With revTPSS, we obtain for Mg2 Y1 in I4/mmm a unit cell volume (6 atoms) of 153.9 Å³.
With DFT (PBE), we obtain for C2 Ir1 V2 in Cmcm a unit cell volume of 407.6 Å³ and a number of atoms in the cell of 40.
With r2SCAN meta-GGA, we obtain for Ca1 Ge8 Mn4 O4 S24 Sr7 in Cm a unit cell volume of 2245 Å³, a number of atoms in the cell of 96 and a volume per atom of 23.39 Å³.
Calculations on YVS4 in I41/amd with DFT (PBEsol) yield a unit cell volume of 558.1 Å³ and a number of atoms in the cell of 24.
With r2SCAN meta-GGA, we obtain for Cu1 F2 Mg1 O1 in P6_3/mmc a unit cell volume (Z = 2) of 142.4 Å³.
Calculations on Si11 Sn1 in C222 with GFN1-xTB (tight binding) yield a unit cell volume (Z = 2) of 412.3 Å³ and a volume per atom of 17.18 Å³.
Calculations on Cs3TeI in R-3 with DFT (PBE) yield a unit cell volume (hexagonal axes, Z = 6) of 2111 Å³ and a volume per atom of 70.37 Å³.
Calculations on Co1 F6 K2 Ni1 in P4/mmm with DFT (PBE) yield a unit cell volume (10 atoms) of 136.5 Å³.
With DFT (PBEsol), we obtain for Pb1 Se2 Sn1 in R-3m a unit cell volume (hexagonal axes) of 327.1 Å³, a number of atoms in the cell of 12 and a volume per atom of 27.26 Å³.
Calculations on Co1 Hf2 Ni6 in C2/m with r2SCAN meta-GGA yield a unit cell volume of 225.0 Å³, a number of atoms in the cell of 18 and a volume per atom of 12.50 Å³.
With r2SCAN meta-GGA, we obtain for α-calcium pentafluoroaluminate in C2/c a unit cell volume (28 atoms) of 365.7 Å³.
Calculations on Co5 Fe4 Hf1 Zr2 in P1 with PET-OMat-S (machine-learned potential) yield a unit cell volume (Z = 1) of 162.2 Å³ and a volume per atom of 13.52 Å³.